{"formula": "AlZn₂Ti₂", "sg": "Cmmm, orthorhombic", "xc": "r²SCAN", "magnetisation [T]": 0.26, "spin polarisation at Fermi level [%]": -2}
{"formula": "MnPdTiSe4", "sg": "Cm", "xc": "r²SCAN", "magnetisation [T]": 0.30, "spin polarisation at Fermi level [%]": -17}
{"formula": "SrBa₄", "sg": "I4/m, tetragonal", "xc": "r²SCAN", "magnetisation [T]": 0.004, "spin polarisation at Fermi level [%]": 51}
{"formula": "GeVI4", "sg": "C2/m", "xc": "r²SCAN+U+rVV10", "magnetisation [T]": 0.17}
{"formula": "Ce3NpO8", "sg": "R-3m", "xc": "r²SCAN", "magnetisation [T]": 0.22}
{"formula": "Fe₁₃Ge₃", "sg": "Amm2, orthorhombic", "xc": "r²SCAN", "magnetisation [T]": 2.01, "spin polarisation at Fermi level [%]": -40}
{"formula": "Ni₉Mg₂Sr", "sg": "R3̄m, rhombohedral", "xc": "r²SCAN", "magnetisation [T]": 0.28, "spin polarisation at Fermi level [%]": -53}
{"formula": "TiVMnFe", "sg": "P4mm", "xc": "r²SCAN", "magnetisation [T]": 0.23, "spin polarisation at Fermi level [%]": -5}
{"formula": "Ce₃Cs₂Br₈", "sg": "P1̄, triclinic", "xc": "r²SCAN+U", "magnetisation [T]": 0.13}
{"formula": "Fe8Ge", "sg": "I4/mmm", "xc": "r²SCAN", "magnetisation [T]": 2.28, "spin polarisation at Fermi level [%]": -51}
{"formula": "BiCu2Cl6", "sg": "C2", "xc": "r²SCAN+U+rVV10", "magnetisation [T]": 0.053}
{"formula": "RhPd2Pt3", "sg": "P4/mmm", "xc": "r²SCAN", "magnetisation [T]": 0.34, "spin polarisation at Fermi level [%]": -7}
{"formula": "Eu2SI2", "sg": "R-3m", "xc": "r²SCAN+rVV10", "magnetisation [T]": 0.94}
{"formula": "EuSi₆", "sg": "Cmcm, orthorhombic", "xc": "r²SCAN", "magnetisation [T]": 0.63, "spin polarisation at Fermi level [%]": 26}
{"formula": "FeHf₅Sb₂", "sg": "I4/mcm, tetragonal", "xc": "r²SCAN", "magnetisation [T]": 0.18, "spin polarisation at Fermi level [%]": 15}
{"formula": "CePbTlBr₆", "sg": "P3̄1c, trigonal", "xc": "r²SCAN+U", "magnetisation [T]": 0.032}
{"formula": "GaZnCa₄", "sg": "P4/mmm, tetragonal", "xc": "r²SCAN", "magnetisation [T]": 0.030, "spin polarisation at Fermi level [%]": 0.0}
{"formula": "CaNi2O4", "sg": "P2/c", "xc": "r²SCAN+U", "magnetisation [T]": 0.15}
{"formula": "Pd₃Ni₂Ti", "sg": "Cmmm, orthorhombic", "xc": "r²SCAN", "magnetisation [T]": 0.13, "spin polarisation at Fermi level [%]": -35}
{"formula": "TiPu₂Li₃S₆", "sg": "C2/m, monoclinic", "xc": "r²SCAN", "magnetisation [T]": 0.54}
{"formula": "Co₃Fe", "sg": "P6₃/mmc, hexagonal", "xc": "r²SCAN", "magnetisation [T]": 2.16, "spin polarisation at Fermi level [%]": -78}
{"formula": "NaCeSe4", "sg": "P4/nbm", "xc": "r²SCAN+rVV10", "magnetisation [T]": 0.077}
{"formula": "YGd₂N₃", "sg": "P3̄m1, trigonal", "xc": "r²SCAN", "magnetisation [T]": 1.80}
{"formula": "Mn4SnSe8", "sg": "R-3m", "xc": "r²SCAN", "magnetisation [T]": 0.52, "spin polarisation at Fermi level [%]": 96}